DFT results

Within r2SCAN+rVV10, trigonal La2O3(0001) on tetragonal HgCdTe2(001) [zincblende (100)] is found to have a work of separation (WoS) of 0.34 J m⁻², a minimum interfacial distance of 2.53 Å and an interface dipole Δ of -0.34 eV. Fm-3m AcH2(111) on Cmcm CaAg(010) was studied in r2SCAN+rVV10, where its work of separation (WoS) equals 0.831 J m⁻², its minimum interfacial distance equals 2.31 Å and its work function difference (AcH2 minus CaAg) equals -0.251 eV. CuPd(110) on PbWO4(101) (scheelite structure) was studied in r2SCAN+rVV10 (remark: this method failed a lab check: a work of adhesion's change between two substrates), where its interfacial cleavage energy equals 0.80 J m⁻², its metal–substrate work of adhesion Wa (not exceeding 2σ_metal) equals 0.80 J m⁻² and its Young contact angle θY equals 126 deg. Within r2SCAN+rVV10, corundum-type Cr2O3(01-12) on rhombohedral Al2O3(01-12), fit 2 is found to have a work of separation (WoS) of 4.13 J m⁻², a minimum interfacial distance of 1.86 Å and an interface dipole Δ of -0.223 eV. Within r2SCAN+rVV10, orthorhombic FeSe2(101) on cubic GaAs(110) is found to have a work of separation (WoS) of 0.76 J m⁻², a minimum interfacial distance of 2.40 Å and an interface dipole Δ of 0.06 eV. rhombohedral Ga2O3(0001) on rhombohedral ZnGeO3(0001) was studied in r2SCAN+rVV10, where its work of separation (WoS) equals 2.09 J m⁻², its minimum interfacial distance equals 2.14 Å and its interface dipole Δ equals 0.61 eV. hexagonal V2AlC(0001) on tetragonal FeGa3(111) was studied in r2SCAN+rVV10 (remark: this method failed a lab check: work of separation), where its work of separation (WoS) equals 3.96 J m⁻². cubic CoSi(110) on cubic ScS(100) was studied in r2SCAN+rVV10, where its work of separation (WoS) equals 1.59 J m⁻², its minimum interfacial distance equals 2.44 Å and its work function difference (CoSi minus ScS) equals 2.23 eV. Pmmn Cu3Sn(100) on R3m InGaZnO4(11-20) was studied in r2SCAN+rVV10 (remark: this method failed a lab check: work of separation), where its work of separation (WoS) equals 0.90 J m⁻². orthorhombic perovskite BaPbO3(121) on rock-salt NiO(100) was studied in r2SCAN+rVV10, where its work of separation (WoS) equals 1.09 J m⁻² and its minimum interfacial distance equals 1.95 Å. tetragonal ZrH2(101) on tetragonal YSi2(001) was studied in r2SCAN+rVV10, where its work of separation (WoS) equals 1.99 J m⁻², its minimum interfacial distance equals 2.26 Å and its work function difference (ZrH2 minus YSi2) equals -0.57 eV. Within r2SCAN+rVV10, hexagonal CdS(10-10) on zircon-type HfSiO4(100) is found to have a work of separation (WoS) of 0.383 J m⁻², a minimum interfacial distance of 2.42 Å and an interface dipole Δ of 0.643 eV. Within r2SCAN+rVV10, trigonal MgBe2N2(0001) on orthorhombic LaInO3(110) is found to have a work of separation (WoS) of 0.94 J m⁻², a minimum interfacial distance of 1.65 Å and an interface dipole Δ of 0.15 eV. Within r2SCAN+rVV10, rhombohedral Al2O3(11-23) on orthorhombic CdP2(100) is found to have a work of separation (WoS) of 0.744 J m⁻², a minimum interfacial distance of 2.23 Å and an interface dipole Δ of 0.127 eV. Within r2SCAN+rVV10, F-43m GaSb(110) on I-42d ZnSnSb2(110) is found to have an interfacial separation energy per unit area of 1.31 J m⁻², a minimum distance across the interface of 2.62 Å and an interface dipole Δ of -0.01 eV. Within r2SCAN+rVV10, Rh(111) on PtSi(011) (MnP structure) (remark: this method failed its lab check) is found to have an interfacial cleavage energy of 3.82 J m⁻², a metal–substrate work of adhesion Wa (not exceeding 2σ_metal) of 3.82 J m⁻² and a Young contact angle θY of 64 deg. Within r2SCAN+rVV10, trigonal CdAs2O6(10-10) on InSe(0001) (P-6m2) is found to have a work of separation (WoS) of 0.27 J m⁻², a minimum interfacial distance of 3.19 Å and an interface dipole Δ of 0.55 eV. Within r2SCAN+rVV10, rhombohedral GeSb2Te4(0001) on trigonal HfS2(0001) is found to have a work of separation (WoS) of 0.26 J m⁻², a minimum interfacial distance of 3.55 Å and an interface dipole Δ of -0.63 eV. Pa-3 CoS2(100) on Fd-3m Ge(100) was studied in r2SCAN+rVV10 (remark: this method failed a lab check: work of separation), where its work of separation (WoS) equals 1.44 J m⁻². Within r2SCAN+rVV10, orthorhombic Pt2Ge3(100) on trigonal MgAl2C2(10-11) (remark: this method failed a lab check: work of separation) is found to have a work of separation (WoS) of 2.15 J m⁻². Within r2SCAN+rVV10, hexagonal Ti(10-10) on monoclinic YTaO4(010) (remark: this method failed a lab check: work of separation) is found to have a work of separation (WoS) of 2.16 J m⁻². tetragonal AlInAs2(001) [zincblende (100)] on tetragonal Ba4Sb2O(001) was studied in r2SCAN+rVV10, where its work of separation (WoS) equals 0.85 J m⁻², its minimum interfacial distance equals 2.82 Å and its interface dipole Δ equals 1.07 eV. hexagonal Re(10-10) on thortveitite-type In2Si2O7(110) was studied in r2SCAN+rVV10 (remark: this method failed a lab check: work of separation), where its work of separation (WoS) equals 1.93 J m⁻². Within r2SCAN+rVV10, body-centered cubic Mo(110) on orthorhombic FeAl6(100) is found to have a work of separation (WoS) of 3.97 J m⁻², a minimum interfacial distance of 2.58 Å and a work function difference (Mo minus FeAl6) of 0.813 eV. rhombohedral Ni3S2(21-31) on tetragonal InBi(102) was studied in r2SCAN+rVV10, where its work of separation (WoS) equals 0.65 J m⁻², its minimum interfacial distance equals 2.55 Å and its work function difference (Ni3S2 minus InBi) equals 1.10 eV. chalcopyrite-type CuPN2(101) on skutterudite IrAs3(100) was studied in r2SCAN+rVV10, where its work of separation (WoS) equals 1.80 J m⁻², its minimum interfacial distance equals 2.32 Å and its interface dipole Δ equals -0.51 eV. Within r2SCAN+rVV10, Fd-3m Ge(111) on C2/c Y2SiO5(10-1) is found to have a work of separation (WoS) of 1.05 J m⁻², a minimum interfacial distance of 1.89 Å and an interface dipole Δ of 1.12 eV. Within r2SCAN+rVV10, the interface between Pt(001) and Pt2Si(101) is found to have an interfacial cleavage energy of 3.38 J m⁻², a metal–substrate work of adhesion Wa (not exceeding 2σ_metal) of 3.38 J m⁻², a Young contact angle θY of 69 deg and an interfacial separation of 1.62 Å. Within r2SCAN+rVV10, tetragonal SrO2(001) on rhombohedral CaPdF6(11-20) is found to have a work of separation (WoS) of 0.58 J m⁻², a minimum interfacial distance of 2.40 Å and an interface dipole Δ of -2.47 eV. hexagonal LiO(11-20) on bixbyite Dy2O3(110) was studied in r2SCAN+rVV10, where its work of separation (WoS) equals 1.59 J m⁻², its minimum interfacial distance equals 1.83 Å and its interface dipole Δ equals 0.26 eV. cubic CdTe(100) on tetragonal LaOBr(001) was studied in r2SCAN+rVV10, where its work of separation (WoS) equals 0.186 J m⁻², its minimum interfacial distance equals 3.34 Å and its interface dipole Δ equals 0.426 eV. Within r2SCAN+rVV10, Cu3Au-type HfIr3(111) on hexagonal MoS2(0001) (remark: this method failed a lab check: work of separation) is found to have a work of separation (WoS) of 1.88 J m⁻².